crystal; space group; method; result; measured
K2Cd(SeO4)2·2H2O; P-1; r2SCAN; "energy above hull (E_hull) 0.0 meV/atom; cohesion energy 3.63 eV per atom; crystallographic density Dx 3.42 g/cm³"; -
AgCoS2; R3m; r2SCAN; "energy above hull (E_hull) 45 meV/atom; cohesion energy 3.74 eV per atom; crystallographic density Dx 5.85 g/cm³"; -
Br2SiY2; P-3m1; r²SCAN+rVV10; "energy above hull (E_hull) 0.0 meV/atom; cohesion energy 4.90 eV per atom; crystallographic density Dx 4.24 g/cm³"; -
calcium monoaluminate (CaAl2O4); P2_1; r2SCAN; "energy above hull (E_hull) 15 meV/atom; cohesion energy 6.26 eV per atom; crystallographic density Dx 2.94 g/cm³"; CaAl2O4 (krotite, P21/c): density = 2.94 g/cm³
Li4NiO16P4V3; Pm; r²SCAN+U; "energy above hull (E_hull) 32 meV/atom; crystallographic density Dx 3.58 g/cm³"; -
Rb2CuScCl6; Fm-3m; r²SCAN+rVV10; "energy above hull (E_hull) 16 meV/atom; cohesion energy 3.88 eV per atom; crystallographic density Dx 3.31 g/cm³"; -
EuLaO7Zr2; Imma; r2SCAN; "energy above hull (E_hull) 2 meV/atom; cohesion energy 7.05 eV per atom; crystallographic density Dx 6.32 g/cm³"; -
Cs2BaPuO6; Fm-3m; r2SCAN; "energy above hull (E_hull) 55 meV/atom; cohesion energy 4.68 eV per atom; crystallographic density Dx 6.26 g/cm³; energy of formation including the spin-orbit interaction -2.386 eV per atom"; -